Within r2SCAN+rVV10, K2Cu2PuTe4 [C2/m, No. 12] is found to have a total magnetization per formula unit of 0.00 μB.

Within DFT-r2SCAN, Ni7Be3Zn2 [P4/mmm, No. 123] is found to have a total magnetization per formula unit of 0.00 μB.

Within r2SCAN+rVV10, Rb4KBi2 [R-3m, No. 166] is found to have a total magnetization per formula unit of 0.00 μB.

GaRuNbO6 [P2/c, No. 13] was studied in DFT-r2SCAN, where its total magnetization per formula unit equals 0.00 μB.

YbHCl [P4/nmm] was studied in DFT-r2SCAN, where its total magnetization per formula unit equals 0.00 μB.

Within DFT-PBEsol, Ti2CrMo [P4/mmm] (remark: another spin order may be lower) is found to have a total magnetization per formula unit of 1.89 μB.

Within AM05, Cs2NaFeF6 [Fm-3m, No. 225] (remark: other calculations of this phase find no net moment) is found to have a total magnetization per formula unit of 5.0 μB.

Ta2BS [P6_3/mmc, No. 194] was studied in DFT-r2SCAN, where its total magnetization per formula unit equals 0.00 μB.

Within DFT-PBEsol, CsLiAu2S2 [Cccm, No. 66] is found to have a total magnetization per formula unit of 0.00 μB.

Within optB88-vdW, Ti3SnO [Pm-3m, No. 221] is found to have a total magnetization per formula unit of 2.14 μB.

OsZn15Sn16Sb32 [P-4, No. 81] was studied in DFT-PBEsol, where its total magnetization per formula unit equals 0.00 μB.

BaLu2Se4 [Pnma, No. 62] was studied in r2SCAN+rVV10, where its total magnetization per formula unit equals 0.00 μB.

NaHgNpCl6 [P312, No. 149] was studied in r2SCAN+rVV10, where its total magnetization per formula unit equals 4.00 μB.

Within DFT-r2SCAN, W2IrB2 [Pnnm, No. 58] is found to have a total magnetization per formula unit of 0.00 μB.

Ti2TaB6 [P6/mmm, No. 191] was studied in DFT-PBE, where its total magnetization per formula unit equals 0.00 μB.

IrCo4Ni [C2] was studied in BEEF-vdW (remark: another spin order may be lower), where its total magnetization per formula unit equals 7.78 μB.

Within DFT-r2SCAN, TiNi3-type ThPd3 [P63/mmc] is found to have a total magnetization per formula unit of 0.00 μB.

Within DFT-r2SCAN, N-phase sodium niobate is found to have a total magnetization per formula unit of 0.00 μB.

Li3TaTe4 [I-43m] was studied in DFT-r2SCAN, where its total magnetization per formula unit equals 0.00 μB.

Co2CrS4 [P-42m, No. 111] was studied in r2SCAN+rVV10 (remark: doubtful; another spin order may be lower), where its total magnetization per formula unit equals 3.55 μB.

YCo2B2 [Fddd, No. 70] was studied in DFT-r2SCAN, where its total magnetization per formula unit equals 0.00 μB.

Within DFT-r2SCAN, Ba2CuCoN2 [P4_2/mnm, No. 136] is found to have a total magnetization per formula unit of 0.00 μB.

NaFeSb2O6 [R3, No. 146] was studied in v2-sregTM (remark: not the ground state), where its total magnetization per formula unit equals 5.00 μB.

Mn2FeRh3PdIn [Pmn21] was studied in DFT-r2SCAN, where its total magnetization per formula unit equals 13.69 μB.

Mn2GaSi [Pmn2_1, No. 31] was studied in DFT (LDA) (remark: another spin order may be lower), where its total magnetization per formula unit equals 3.89 μB.

AgHg2AlS4 [I-42m] was studied in DFT-r2SCAN, where its total magnetization per formula unit equals 0.00 μB.

Zr3Fe2Si3 [Cmcm, No. 63] was studied in DFT-PBE, where its total magnetization per formula unit equals 0.00 μB.

Within vdW-DF-cx, MgMn5Se6 [P-62m, No. 189] (remark: another spin order may be lower) is found to have a total magnetization per formula unit of 24.85 μB.

Within DFT-r2SCAN, LiSbTeO6 [P-31c] is found to have a total magnetization per formula unit of 0.00 μB.

Within DFT-PBEsol, BiSbO3 [P41] is found to have a total magnetization per formula unit of 0.00 μB.

Within DFT-r2SCAN, MnCoGa2 [I4/mmm, No. 139] is found to have a total magnetization per formula unit of 0.00 μB.

Within r2SCAN+rVV10, Ca2PbHfO6 [P21/c] is found to have a total magnetization per formula unit of 0.00 μB.